DFT results

MgP2 [I4122] by HSE06 hybrid DFT -> theoretical band gap 2.0 eV
Ca3Pd2Zn4 intermetallic [C2/m, No. 12] by r2SCAN meta-GGA -> reflectance (λ = 450 nm) 58 %, reflectance (λ = 550 nm) 70 %, reflectance (λ = 633 nm) 69 %, reflectance (λ = 650 nm) 69 %
amorphous Si76H24 at 2.329 g/cm³ by r2SCAN+rVV10 (remark: a learned potential made the glass; this method failed its lab check; its conductivities tend to be low) -> κAF at 600 K 0.681 W m⁻¹ K⁻¹
Sc8CTe3Se3 [R-3m] by r2SCAN meta-GGA -> electronic density of states at the Fermi level N(EF) 0.53 per eV per atom
BaMgAg4Zn2 intermetallic [R-3m, No. 166] by r2SCAN meta-GGA -> V/N 22 Å³/atom
Ca2Ni6P5 (calcium nickel phosphide) [I4/mmm, No. 139] by r2SCAN meta-GGA -> plasma frequency 4.1 eV, Fermi velocity vF (rms) 0.40 ×10⁶ m/s, total density of states at EF (spin up + spin down) 0.54 per eV per atom, electron–phonon coupling constant λ 0.35, λtr 0.40, phonon energy at 50% of the integrated transport EPC strength λtr 18 meV
Cmcm BaPd(010) on I-42m NiSi3P4(101) by r2SCAN+rVV10 with HSE06 band edges (remark: this method failed a lab check: a barrier's change between two metals on one substrate) -> ΦBn 0.59 eV, ΦBp 0.32 eV
copper aluminum disulfide [P63/mmc, No. 194] by DFT (PBEsol) -> crystallographic density Dx 3.521 g cm⁻³, mean nearest-neighbour distance 2.191 angstrom, lattice parameter along the a axis 3.517 angstrom, cell length c 13.62 angstrom, avg. NN distance at the Al site (6 neighbors) 2.402 angstrom; vs expt.: CuAlS2 (chalcopyrite, I-42d): density = 3.47 g/cm³
ScHfAu4 intermetallic [C2/m, No. 12] by AM05 (remark: doubtful: it includes the strain energy of another functional's geometry) -> formation energy per atom -0.7 eV atom⁻¹
LaIr3B2 (lanthanum iridium boride) [P6/mmm, No. 191], (10-10) face, a half layer of LaIr termination above B by r2SCAN meta-GGA -> La surface-atom displacement along the outward normal, referenced to the slab center -0.28 angstrom, Ir surface-atom displacement along the outward normal, referenced to the slab center -0.20 angstrom
orthorhombic Sr2Ta2O7(010) on top of tetragonal AlInAs2(100) [zincblende (110)] by r2SCAN+rVV10 with HSE06 band edges -> valence-band offset (Sr2Ta2O7 minus AlInAs2) -4.08 eV, conduction-band offset (Sr2Ta2O7 minus AlInAs2) -1.12 eV
La2Pd4Ga3 intermetallic [Cmce, No. 64] by r2SCAN meta-GGA -> ε1 at 633 nm -3.1, Im(ε) at 633 nm 17